Calculated properties

Compound & Space group & Functional & Result \\
\hline
SnIn$_{2}$Se$_{5}$ & No. 1 & r2SCAN+rVV10 & cell volume (8 atoms) 255.7 Å³ \\
Ni$_{2}$Li$_{2}$F$_{9}$ & No. 1 & r2SCAN+U & cell volume (Z = 1) 132.6 Å³; volume per atom 10.20 Å³ \\
ordered PbS$_{0.5}$Te$_{0.5}$ & No. 129 & DFT-PBEsol & cell volume 236.6 Å³; number of atoms in the cell 8 \\
Pt$_{2}$VSe$_{4}$Te$_{2}$ & No. 12 & r2SCAN+rVV10 & cell volume (18 atoms) 409.1 Å³ \\
Ga$_{4}$Pt$_{2}$Ir$_{2}$Y$_{3}$ & No. 71 & DFT-PBE & cell volume (22 atoms) 420.0 Å³; volume per atom 19.09 Å³ \\
cadmium monosulfide & No. 36 & PET-OMAD-S (machine-learned potential) & cell volume 198.0 Å³; number of atoms in the cell 8 \\
ZrSi$_{2}$O$_{6}$ & No. 12 & OFR2 & cell volume 176.3 Å³; number of formula units Z 2; volume per atom 9.793 Å³ \\
ordered Si$_{2.5}$Ge$_{0.5}$N$_{4}$ & No. 9 & PET-MAD-S 1.6 (machine-learned potential) & cell volume (56 atoms) 599.7 Å³ \\
Pb5S2Se3 & R-3m & DFT (LDA) & cell volume (hexagonal axes) 780.0 Å³; number of formula units Z 3 \\
RuInSrO$_{5}$ & No. 19 & DFT-r2SCAN & cell volume (Z = 4) 406.4 Å³ \\
ordered TaSi$_{1.5}$Ge$_{0.5}$ & No. 38 & PET-OMat-S (machine-learned potential) & cell volume (12 atoms) 182.0 Å³ \\
LuV31C31H & I4mm & DFT-r2SCAN & cell volume 1156 Å³; number of formula units Z 2 \\
Mg$_{4}$AuZr & No. 191 & DFT-r2SCAN & cell volume (6 atoms) 119.4 Å³ \\
CuPt-ordered Ga2PAs & R3m & PBE+D3(BJ) & cell volume (hexagonal axes) 259.8 Å³; number of atoms in the cell 12 \\
GaTi$_{2}$Si$_{3}$ & No. 5 & DFT-r2SCAN & cell volume 174.6 Å³; number of formula units Z 2 \\
HgPd$_{2}$Pt$_{2}$ & No. 71 & DFT-PBEsol & cell volume (10 atoms) 156.6 Å³ \\
ordered P$_{4}$Se$_{0.5}$S$_{2.5}$ & No. 12 & r2SCAN+D3(BJ) & cell volume (28 atoms) 531.5 Å³ \\
PtAcYS$_{3}$ & No. 63 & DFT-r2SCAN & cell volume 527.8 Å³; number of formula units Z 4 \\
AuPdCuLa & No. 47 & DFT-r2SCAN & cell volume 79.77 Å³; number of atoms in the cell 4; volume per atom 19.94 Å³ \\
ZnIrMo$_{2}$ & No. 123 & DFT-PBEsol & cell volume 57.56 Å³; number of atoms in the cell 4 \\
Pd$_{3}$TiSi$_{8}$ & No. 221 & DFT-r2SCAN & cell volume 197.4 Å³; number of atoms in the cell 12 \\
TlAg$_{7}$ & No. 225 & DFT-HSE06 & cell volume 593.5 Å³; number of atoms in the cell 32 \\
RhCaAs$_{2}$ & No. 63 & r2SCAN+rVV10 & cell volume 316.2 Å³; number of atoms in the cell 16 \\
Al$_{2}$Ga$_{3}$P$_{5}$ & No. 5 & DFT-HSE06 & cell volume 409.2 Å³; number of formula units Z 2 \\